Simulation summary

Ba3As2P (No. 189) by PET-OMAD-S+D3(BJ) (machine-learned potential) → cell volume V (12 atoms) 387.6 Å³, volume per atom 32.30 Å³
GaAc3N (No. 62) by r2SCAN meta-GGA → volume of the unit cell 588.4 Å³, number of atoms in the cell 20, volume per atom 29.42 Å³
InKF4 (No. 36) by r2SCAN meta-GGA → volume of the conventional unit cell (Z = 4) 416.2 Å³
V2SnO6 (No. 15) by PET-OMAD-S (machine-learned potential) → volume of the conventional unit cell 401.5 Å³, number of formula units Z 4
chalcopyrite ZnGeAs2 by PBE0 → cell volume (16 atoms) 363.2 Å³
Ca2Si3GeO10 (No. 2) by DFT (PBEsol) → unit cell volume 167.2 Å³, number of formula units Z 1
FeCuLuO4 (No. 8) by r2SCAN+U → conventional cell volume 168.0 Å³, number of atoms in the cell 14, volume per atom 12.00 Å³
AgAu4In (C2) by DFT (PBEsol) → unit cell volume 210.2 Å³, number of formula units Z 2, volume per atom 17.52 Å³
Ni5PdPtFe (No. 123) by DFT-LDA → conventional cell volume 90.88 Å³, number of formula units Z 1
ZnAuCs2O (No. 11) by r2SCAN+rVV10 → unit-cell volume (10 atoms) 276.9 Å³
Li2H2OS (No. 6) by PBE+U → cell volume (Z = 1) 68.54 Å³
Ni4Pt2Mn2Fe (No. 71) by DFT (PBEsol) (remark: not the ground state) → volume of the unit cell (18 atoms) 214.6 Å³
MgYAlPb2 (P3m1) by DFT-LDA → cell volume 130.6 Å³, number of formula units Z 1
211 MAX phase AlNb2C by r2SCAN meta-GGA → unit cell volume (8 atoms) 116.4 Å³
AlBaBO3F2 (No. 190) by r2SCAN meta-GGA → volume of the conventional unit cell 193.8 Å³, number of formula units Z 2, volume per atom 12.11 Å³
Pd2CoFe9 (No. 123) by PET-OMat-S (machine-learned potential) → unit cell volume 150.0 Å³, number of atoms in the cell 12